Computed values

Ta2Co3Si (space group P63/mmc), double counting: fixed, bands: pbesol, kelvin: 600 by PBEsol+DMFT at 600 K with a fixed double counting => magnetic-ion share of the DMFT DOS at the gap edge where that share is smaller (0 if gapless or if a wide band sets the gap) 0.00 %
FeNi₂ (space group Cmmm), double counting: fixed, bands: r2scan, kelvin: 600 by r2SCAN+DMFT at 600 K with a fixed double counting => magnetic-ion share of the DMFT DOS at the gap edge where that share is smaller (0 if gapless or if a wide band sets the gap) 0.00 %, site-averaged persistent magnetic moment μ_Fe in DMFT 2.31 μ_B
LiV2O5 (space group Pmn21) by PBEsol+DMFT at 600 K => magnetic-ion share of the DMFT DOS at the gap edge where that share is smaller (0 if gapless or if a wide band sets the gap) 26 %
Cr₂IrO₆ (space group P4₂/mnm), double counting: following, bands: pbesol, kelvin: 600 by PBEsol+DMFT at 600 K => magnetic-ion share of the DMFT DOS at the gap edge where that share is smaller (0 if gapless or if a wide band sets the gap) 0.00 %